DFT results

Within r2SCAN meta-GGA, orthorhombic K₂IrCl₅·H₂O (space group Pnma) is found to have a vibrational entropy (50 K) of 52 J/(mol K), a vibrational entropy (100 K) of 129 J/(mol K), a vibrational entropy (200 K) of 249 J/(mol K), a vibrational entropy (298 K) of 333 J/(mol K), a vibrational entropy (600 K) of 496 J/(mol K) and a vibrational entropy (1000 K) of 624 J/(mol K).

tetragonal TaNi₅Cu₂ (space group I4/mmm) was studied in r2SCAN, harmonic, where its ratio of the lowest phonon gap's upper edge to its lower (1 if there is no gap) by r2SCAN equals 1, its zero-point energy by r2SCAN equals 35.0 meV per atom and its vibrational entropy at 298 K by r2SCAN equals 236.0 J/(mol K).

monoclinic Na₃MnNp₂Te₆ (space group C2/m) was studied in r2SCAN+rVV10, where its energy above hull equals 28 meV/atom, its cohesive energy equals 3.75 eV/atom, its states at Fermi level equals 0.23 per eV per atom, its unenhanced Sommerfeld coefficient equals 6.5 mJ/(mol K²), its density equals 6.13 g/cm³ and its formation energy with spin-orbit coupling equals -1.086 eV/atom.

tetragonal WNi₄Al₃ (space group I4/mmm) was studied in PBEsol+DMFT, where its electronic heat capacity coefficient γ equals 11.664 mJ/(mol K²).

Co₀.₄₇Fe₀.₃P₀.₂₃ amorphous alloy was studied in r2SCAN meta-GGA (remark: a learned potential made the glass), where its vibrational entropy at 300 K equals 3.36 k_B per atom and its zero-point energy equals 41.0 meV/atom.

tetragonal TiPtGa₂ (space group P4/mmm) was studied in r2SCAN meta-GGA, where its energy above hull equals 78 meV/atom, its cohesive energy equals 4.67 eV/atom, its states at Fermi level equals 0.47 per eV per atom, its unenhanced Sommerfeld coefficient equals 4.40 mJ/(mol K²), its density equals 10.52 g/cm³ and its formation energy with spin-orbit coupling equals -0.644 eV/atom.

Within PBEsol+DMFT, the (101) surface of VW2Cr3 (space group P4/mmm) (11.2 Å film) is found to have an electronic heat capacity coefficient γ of 13.026 mJ/(mol K²).

Within PBEsol+DMFT, tetragonal ZrPd₂Au (space group I4/mmm) is found to have an electronic heat capacity coefficient γ of 3.132 mJ/(mol K²).